Calculated properties

Q: What does DFT (r2SCAN) give for Pd14VMg (space group P4/mmm)?
A: The nearest-neighbour spacing d(Pd–Pd) is 2.72 Å, the V–Pd nearest-neighbor distance is 2.72 Å and the Mg–Pd nearest-neighbor distance is 2.75 Å.

Q: What does hybrid DFT (HSE06) give for Cd5S4Se (space group R3m) (at 6 GPa)?
A: The lowest zone-center optical phonon frequency (negative if imaginary) is 21.27 cm-1.